Calculated properties

Within r2SCAN+rVV10, tetragonal LiUO2(PO4)·4H2O (P4/n, No. 85) is found to have a hole effective mass mh* in the (001) plane of 7.0 m0.
a body-centered cubic Li (110)/tetragonal MnIr (112) stack, lattice match 3 was studied in r2SCAN+rVV10, where its work of separation equals 2.48 J/m², its shortest interfacial contact distance equals 2.53 Å and its ΔΦ (Li relative to MnIr) equals -1.17 eV.
An atomically thin sheet of monoclinic Hf2STe3 (C2/m, No. 12) (3 layers) was studied in LDA, where its work function Φ equals 5.04 eV.
Nb3Fe8Cu (R3m) was studied in r²SCAN, where its electric field gradient (EFG) Vzz at copper nuclei equals -0.55 ×10²¹ V/m², its asymmetry parameter η of the Cu EFG tensor equals 0.00, its magnitude of the Cu quadrupole coupling constant equals 2.90 MHz and its highest ν_NQR(Cu) equals 1.45 MHz.
CaB4O7 (Pmn21) (at 300 K) was studied in r²SCAN, where its κL equals 8.9 W/m-K, its lattice thermal conductivity without isotope scattering equals 9.2 W/m-K, its phonon thermal conductivity κph in grains of size 100 nm equals 6.7 W/m-K, its thermal diffusivity α (lattice only) equals 3.4 mm²/s, its volumetric heat capacity at constant volume equals 2.59 MJ/(m³ K) and its heat-capacity-weighted anharmonic phonon linewidth as a percentage of frequency equals 1.0.
Within r²SCAN, tetragonal SmSF (P4/nmm, No. 129) is found to have a frequency of the strongest Raman-active phonon of 273 cm-1, an area fraction of the most intense Raman line in per cent of 41, a scattering efficiency per unit path length and solid angle of the strongest Raman peak of 170 ×10⁻⁹ per cm per sr, a total Raman scattering efficiency of 420 ×10⁻⁹ per cm per sr and an orientationally averaged clamped-ion permittivity of 5.37.
A substitutional beryllium impurity at the gallium site paired with a substitutional hafnium impurity at the gallium site in β-gallium oxide (C2/m, No. 12) was studied in r²SCAN, where its complex binding energy (> 0 is attractive) for Be_Ga[0] + Hf_Ga[+1] → (Be_Ga–Hf_Ga)[+1] equals 0.19 eV and its complex binding energy (> 0 is attractive) for Be_Ga[−1] + Hf_Ga[+1] → (Be_Ga–Hf_Ga)[0] equals 0.60 eV.
orthorhombic Sc7AlN8 (Cmmm, No. 65) was studied in r²SCAN, where its minimum optical phonon frequency ω_min at the Γ point (imaginary modes negative) equals 172.9 cm-1, its directionally averaged lattice thermal conductivity κL at 300 K equals 14.60 W/m-K and its isotopically pure lattice thermal conductivity κ_pure at 300 K, averaged over x, y and z equals 14.61 W/m-K.
Within r²SCAN, hexagonal ScNb3S6 (P6_322, No. 182) is found to have an energy above the convex hull of 0.0 meV atom⁻¹, an E_coh per atom of 5.71 eV atom⁻¹ and a crystallographic density Dx of 4.52 g/cm³.
Within WC, cubic Sr2Sn (Fm-3m, No. 225) is found to have a minimum optical phonon frequency ω_min at the Γ point (imaginary modes negative) of 107.1 cm-1.
tetragonal TaNb2Ir3 (P4/mmm, No. 123) was studied in r²SCAN, where its asymmetry parameter η of the Ta EFG tensor equals 0.00, its electric field gradient (EFG) Vzz at niobium nuclei equals -0.85 ×10²¹ V/m² and its asymmetry parameter η of the Nb EFG tensor equals 0.00.
A substitutional germanium impurity at the antimony site in triclinic barium hexafluoroantimonate (BaSb2F12) (P-1, No. 2) was studied in r2SCAN+rVV10 with HSE06 band edges (remark: further charges may be stable), where its zero-phonon line for electron capture in charge state 0 equals 3.39 eV, its Franck-Condon shift dFC for capture of an electron by a center of charge 0 equals 2.23 eV, its mean phonon energy ħω for electron capture at q = 0 equals 53 meV, its lower bound on the Huang–Rhys factor S for electron capture in charge state 0 equals 42.3, its classical NMP barrier (e⁻ capture, initial charge state 0) equals 0.15 eV and its peak photon energy emitted if electron capture by the 0 charge state is radiative equals 1.16 eV.